Simulation summary

Formula & Symmetry & Functional & VB1–VB2 splitting in the spin channel of the VBM [eV] \\
\hline
AgCdFeF$_{6}$ & P4$_{2}$nm, tetragonal & r²SCAN+U & 0.00 \\
PtCrTaO$_{6}$ & P4$_{2}$nm, tetragonal & r²SCAN+U & 0.00 \\
ZnMn$_{4}$F$_{10}$ & R$\bar{3}$m, rhombohedral & r²SCAN+U & 0.00 \\
CuCrHfS$_{4}$ & Imma, orthorhombic & r2SCAN & 0.00 \\
Ag$_{4}$CoF$_{7}$ & P$\bar{1}$, triclinic & r²SCAN+U & 0.00 \\
Na$_{2}$BiSnBr$_{8}$ & P2/m, monoclinic & r²SCAN+rVV10 & 0.96 \\
Tl2WCl6 & I4/mmm & r²SCAN+U+rVV10 & 0.00 \\
Sr$_{2}$YWO$_{6}$ & C2/m, monoclinic & r²SCAN+U & 2.37 \\
Ac3Be2CrO8 & P-3m1 & r²SCAN+U & 0.01 \\
Na$_{3}$Zn$_{2}$RuO$_{6}$ & C2/m, monoclinic & r2SCAN & 0.04 \\
CaCrP$_{2}$O$_{7}$ & P2$_{1}$/c, monoclinic & r²SCAN+U & 0.00 \\
SrIn$_{2}$NpBr$_{8}$ & P2/m, monoclinic & r²SCAN+rVV10 & 0.00 \\
Ra$_{2}$FeWO$_{6}$ & I4/mmm, tetragonal & r²SCAN+U & 1.12 \\
ZrVBr$_{6}$ & P$\bar{3}$1m, trigonal & r²SCAN+U+rVV10 & 0.00 \\
K$_{2}$NpTaO$_{6}$ & Fm$\bar{3}$m, cubic & r2SCAN & 0.69 \\
KLi3Np2S6 & C2/m & r2SCAN & 0.02 \\